{"compound": "LaAuSi", "space_group": "P63/mmc", "method": "GGA-PBE", "unit cell volume (Z = 2) [Å³]": 141.3}
{"compound": "Y5ScTa2O14", "space_group": "C2/m", "method": "GGA-PBEsol", "volume of the unit cell (Z = 2) [Å³]": 556.6, "volume per atom [Å³]": 12.65}
{"compound": "Hf2HS", "space_group": "P4/nmm", "method": "r²SCAN+rVV10", "unit cell volume (Z = 2) [Å³]": 120.2}
{"compound": "La3Fe2Ge7", "space_group": "Cmmm", "method": "r²SCAN", "volume of the conventional unit cell [Å³]": 496.1, "number of atoms in the cell": 24, "volume per atom [Å³]": 20.67}
{"compound": "IrPtPd2Si4", "space_group": "Pm", "method": "PET-OMat-S (machine-learned potential)", "cell volume V [Å³]": 120.0, "number of formula units Z": 1}
{"compound": "BAlAs2", "space_group": "Pmm2", "method": "HSE06", "cell volume [Å³]": 214.6, "number of atoms in the cell": 12}
{"compound": "Ga2AlB2N5", "space_group": "R3m", "method": "HISS", "cell volume (hexagonal axes, 30 atoms) [Å³]": 264.0, "volume per atom [Å³]": 8.798}
{"compound": "Cs3MgInSn3", "space_group": "Pmn21", "method": "GGA-PBE", "unit cell volume [Å³]": 757.9, "number of formula units Z": 2}
{"compound": "Pd2TlBi", "space_group": "P4/nmm", "method": "GGA-PBE", "cell volume (8 atoms) [Å³]": 195.5, "volume per atom [Å³]": 24.44}
{"compound": "Al3GaSb4", "space_group": "P-43m", "method": "GGA-PBE", "cell volume [Å³]": 241.6, "number of formula units Z": 1, "volume per atom [Å³]": 30.20}
{"compound": "HfZrCoCu", "space_group": "F-43m", "method": "r²SCAN", "volume of the conventional unit cell [Å³]": 266.4, "number of formula units Z": 4}
{"compound": "Nd8Co4O17", "space_group": "C2", "method": "PBE+U", "cell volume V (58 atoms) [Å³]": 749.4}